First-principles data

Q: What does r2SCAN+rVV10 give for Fm-3m Yb(100) on top of P4/nmm SnO(001)?
A: The minimum interfacial distance is 3.57 Å and the interface dipole (ID) is -1.36 eV.

Q: What does r2SCAN+rVV10 give for Fd-3m MgAl2O4(100) on I41/amd BaCu2O2(001), fit 2?
A: The minimum interfacial distance is 1.78 Å.